DFT results

Pt₄Ni₃Co₂V₃ (I-4m2) by r²SCAN -> magnetic moment 3.61 μB per formula unit
Pt₆CoFeMn₈ (Fmmm) by vdW-DF2 (remark: not the ground state) -> magnetic moment 33.69 μB per formula unit
FeCrV₂ (P4/mmm) by r²SCAN -> magnetic moment 0.59 μB per formula unit
VTaTi₂HfC₅ (Cm) by r²SCAN (remark: the magnetic order is undecided) -> magnetic moment 0.00 μB per formula unit
H₄FePtO₄ (P2/m) by HSE06 (remark: another spin order may be lower) -> magnetic moment 2.0 μB per formula unit
copper antimony ditelluride (R3m) by r²SCAN -> magnetic moment 0.00 μB per formula unit
PuLiRb₂F₆ (Fm-3m) by r²SCAN -> magnetic moment 5.0 μB per formula unit
ZrSrAs (I4/mmm) by r²SCAN+rVV10 -> magnetic moment 0.00 μB per formula unit
GaSc₂O (P6₃/mmc) by r²SCAN -> magnetic moment 0.00 μB per formula unit
ZnK₂Te₂ (Ibam) by HSE06+D3 -> magnetic moment 0.00 μB per formula unit
BiMn2ScO6 (R3) by HSE06 -> magnetic moment 8.0 μB per formula unit
Y2MnNi4As3 (P-4m2) by HSE06 (remark: another spin order may be lower) -> magnetic moment 4.55 μB per formula unit